Crystal  Space group  System  Method  Remark  Result
C10H12Br2CuN4O2  P-1  at 2 GPa  PBEsol+DMFT  -  electronic heat capacity coefficient γ 17.86 mJ/(mol K²)
monoclinic TaV2Se6  C2/m  -  r2SCAN+rVV10  -  energy above hull 16 meV/atom; cohesive energy 4.71 eV/atom; states at Fermi level 0.21 per eV per atom; unenhanced Sommerfeld coefficient 4.50 mJ/(mol K²); density 6.33 g/cm³; formation energy with spin-orbit coupling -0.889 eV/atom
rhombohedral Mg3Ir2In2  R-3m  -  r2SCAN meta-GGA  -  energy above hull 19 meV/atom; cohesive energy 3.83 eV/atom; states at Fermi level 0.42 per eV per atom; unenhanced Sommerfeld coefficient 6.86 mJ/(mol K²); density 8.71 g/cm³; formation energy with spin-orbit coupling -0.359 eV/atom
YbOBr  P4/nmm  -  r2SCAN+rVV10  -  isochoric heat capacity (50 K) 24.3 J/(mol K); isochoric heat capacity (100 K) 42.0 J/(mol K); isochoric heat capacity (200 K) 57.9 J/(mol K); isochoric heat capacity (298 K) 65.4 J/(mol K); isochoric heat capacity (600 K) 72.0 J/(mol K); isochoric heat capacity (1000 K) 73.8 J/(mol K)
hexagonal Y3AuC2  P63/mmc  -  r2SCAN meta-GGA  -  energy above hull 72 meV/atom; cohesive energy 5.72 eV/atom; states at Fermi level 0.08 per eV per atom; unenhanced Sommerfeld coefficient 1.08 mJ/(mol K²); density 6.96 g/cm³; formation energy with spin-orbit coupling -0.542 eV/atom
Co80Hf7B13 glass  -  -  r2SCAN meta-GGA  a learned potential made the glass  vibrational entropy at 300 K 3.37 k_B per atom; zero-point energy 43.1 meV/atom
ZnSnGe2O6  C2/c  -  r2SCAN meta-GGA  -  vibrational entropy (50 K) 26 J/(mol K); vibrational entropy (100 K) 73 J/(mol K); vibrational entropy (200 K) 161 J/(mol K); vibrational entropy (298 K) 231 J/(mol K); vibrational entropy (600 K) 379 J/(mol K); vibrational entropy (1000 K) 499 J/(mol K)
tetragonal RbNaAl2Si2  P4mm  -  r2SCAN meta-GGA  -  energy above hull 14 meV/atom; cohesive energy 3.17 eV/atom; states at Fermi level 0.16 per eV per atom; unenhanced Sommerfeld coefficient 2.28 mJ/(mol K²); density 2.40 g/cm³
trigonal CaYIrO6  P-31c  -  r2SCAN meta-GGA  -  energy above hull 119 meV/atom; cohesive energy 5.45 eV/atom; states at Fermi level 0.38 per eV per atom; unenhanced Sommerfeld coefficient 8.01 mJ/(mol K²); density 5.62 g/cm³; formation energy with spin-orbit coupling -2.082 eV/atom
Ca2CoPdZn  Imm2  -  PBEsol+DMFT  -  electronic heat capacity coefficient γ 12.495 mJ/(mol K²)
cubic PbMn7O12  Im-3  -  r2SCAN+U  -  energy above hull 17 meV/atom; states at Fermi level 0.13 per eV per atom; unenhanced Sommerfeld coefficient 6.0 mJ/(mol K²); density 6.30 g/cm³; formation energy with spin-orbit coupling -1.904 eV/atom
Y5RhPd2  Pbam  -  r2SCAN meta-GGA  -  energy above hull 35 meV/atom; cohesive energy 4.97 eV/atom; states at Fermi level 0.76 per eV per atom; unenhanced Sommerfeld coefficient 14.40 mJ/(mol K²); density 6.33 g/cm³
rhombohedral Rb2BiCu3F12  R-3m  -  r2SCAN meta-GGA  -  energy above hull 38 meV/atom; cohesive energy 3.71 eV/atom; states at Fermi level 0.06 per eV per atom; unenhanced Sommerfeld coefficient 2.3 mJ/(mol K²); density 4.94 g/cm³; formation energy with spin-orbit coupling -2.227 eV/atom
Ag2ZnSiO4  I-4  -  r2SCAN meta-GGA  -  vibrational entropy (50 K) 37.6 J/(mol K); vibrational entropy (100 K) 84.8 J/(mol K); vibrational entropy (200 K) 159.2 J/(mol K); vibrational entropy (298 K) 215.2 J/(mol K); vibrational entropy (600 K) 334.4 J/(mol K); vibrational entropy (1000 K) 430.4 J/(mol K)
rhombohedral InNiO3  R3c  (11-20)-oriented surface, thickness t = 7.8 Å  PBEsol+DMFT  -  electronic heat capacity coefficient γ 19.700 mJ/(mol K²)
V2MoN3  R32  on the lattice of Ta2MoN3  PBEsol+DMFT  -  electronic heat capacity coefficient γ 10.698 mJ/(mol K²)
rhombohedral Sc2SiTe  R-3m  -  r2SCAN+rVV10, harmonic, at constant volume  -  harmonic heat capacity at 298 K by r2SCAN 92.0 J/(mol K)
Cr2O  Pbcn  -  PBEsol+DMFT  -  electronic heat capacity coefficient γ 11.427 mJ/(mol K²)
LiScPdGe  P4/nmm  -  PBEsol+DMFT  -  electronic heat capacity coefficient γ 2.968 mJ/(mol K²)
monoclinic ordered Ta0.5Nb0.5V5  C2/m  -  PBEsol+DMFT  -  electronic heat capacity coefficient γ 30.732 mJ/(mol K²)
orthorhombic Sr3Zn8  Immm  -  r2SCAN meta-GGA  -  energy above hull 6 meV/atom; cohesive energy 1.80 eV/atom; states at Fermi level 0.61 per eV per atom; unenhanced Sommerfeld coefficient 15.9 mJ/(mol K²); density 5.20 g/cm³
monoclinic V8Cr2Ir  C2/m  -  r2SCAN meta-GGA  -  energy above hull 20 meV/atom; cohesive energy 4.89 eV/atom; states at Fermi level 0.85 per eV per atom; unenhanced Sommerfeld coefficient 22.0 mJ/(mol K²); density 8.26 g/cm³; formation energy with spin-orbit coupling -0.209 eV/atom
tetragonal Ti6Ga2N  P4/mmm  -  r2SCAN+DMFT at 600 K with a fixed double counting  -  magnetic ions' share of the states at the poorer edge of the gap by DMFT, taken as 0 if there is no gap or a wide band sets it 0.00 %; electronic heat capacity coefficient by DMFT 29.97 mJ/(mol K²)
orthorhombic Fe14NiRh  Cmmm  -  r2SCAN meta-GGA  -  energy above hull 10 meV/atom; cohesive energy 4.77 eV/atom; states at Fermi level 0.50 per eV per atom; unenhanced Sommerfeld coefficient 18.7 mJ/(mol K²); density 8.22 g/cm³
rhombohedral V3Cr2Al2  R-3m  -  PBEsol+DMFT  -  electronic heat capacity coefficient γ 38.164 mJ/(mol K²)
monoclinic Li5ReO6  C2/m  -  r2SCAN meta-GGA  -  vibrational entropy (50 K) 7 J/(mol K); vibrational entropy (100 K) 31 J/(mol K); vibrational entropy (200 K) 109 J/(mol K); vibrational entropy (298 K) 187 J/(mol K); vibrational entropy (600 K) 362 J/(mol K); vibrational entropy (1000 K) 508 J/(mol K)
tetragonal TbScGe  I4/mmm  -  r2SCAN meta-GGA  -  energy above hull 0.0 meV/atom; states at Fermi level 0.54 per eV per atom; unenhanced Sommerfeld coefficient 3.81 mJ/(mol K²); density 6.57 g/cm³; net moment without 4f moments 0.90 μB per formula unit
tetragonal La2O2Te  I4/mmm  -  DFT (PBEsol)  -  entropy at 298.15 K 155.10 J/(mol K)
amorphous Ni52B40P8  -  -  r2SCAN meta-GGA  a learned potential made the glass  vibrational entropy at 300 K 2.50 k_B per atom; zero-point energy 63.4 meV/atom
Ti5Ni6Cu  Immm  -  PBEsol+DMFT  -  electronic heat capacity coefficient γ 33.92 mJ/(mol K²)
orthorhombic RuCoAl  Cmcm  (001)-plane biaxial strain: -1.6%  PBEsol+DMFT  -  electronic heat capacity coefficient γ 37.14 mJ/(mol K²)
rhombohedral Ni3CuAl3  R3m  -  PBEsol+DMFT  -  electronic heat capacity coefficient γ 17.493 mJ/(mol K²)